Simulation summary

Crystal, Symmetry, Method, Isochoric heat capacity (50 K) [J/(mol K)], Isochoric heat capacity (100 K) [J/(mol K)], Isochoric heat capacity (200 K) [J/(mol K)], Isochoric heat capacity (298 K) [J/(mol K)], Isochoric heat capacity (600 K) [J/(mol K)], Isochoric heat capacity (1000 K) [J/(mol K)]
AgCu2SbS4, I-42m, r²SCAN, 68.8, 121.6, 170.4, 184.8, 196.0, 198.4
half-Heusler HfIrSb, -, r²SCAN, 23.7, 52.5, 68.1, 71.7, 74.1, 74.4
orthorhombic BaAu2GeSe4, I222, r²SCAN+rVV10, 96.8, 148.8, 182.4, 191.2, 197.6, 198.4
monoclinic NiRuSe4, P21/c, r²SCAN, 30.0, 87.0, 129.0, 139.8, 147.0, 148.8
tetragonal ScTaSi2O8, I-4m2, r²SCAN, 14, 61, 145, 196, 262, 284
Na2Al(OH)4Cl, P4/nmm, r²SCAN, 38, 96, 156, 192, 240, 260
Y6RuO12, R-3, r²SCAN, 53, 156, 306, 378, 446, 464
monoclinic Ba3SrRu2O9, C2/c, r²SCAN, 86, 166, 261, 308, 354, 366
orthorhombic CsPdAlF6, Pnma, r²SCAN, 52.2, 99.0, 158.4, 187.2, 213.3, 220.5
trigonal Bi3TeS2, P-3m1, r²SCAN+rVV10, 76.8, 118.2, 139.8, 145.2, 148.8, 149.4
orthorhombic rubidium metatitanate (Rb2TiO3), Cmce, r²SCAN, 46.2, 79.2, 109.2, 124.2, 141.0, 146.4
orthorhombic yttrium molybdate (Y2Mo3O12), Pba2, r²SCAN, 70, 162, 265, 316, 384, 408
orthorhombic CaPtO3, Pnma, r²SCAN, 13.5, 40.0, 77.0, 96.5, 116.0, 121.5
Rb2WS4, Pnma, r²SCAN+rVV10, 78.4, 116.9, 147.0, 159.6, 170.1, 172.9
Cd2OS, Cm, r²SCAN, 32.0, 54.0, 79.6, 89.2, 96.8, 98.8
Zr6FeTe2, P-62m, r²SCAN, 69.3, 154.8, 203.4, 214.2, 222.3, 223.2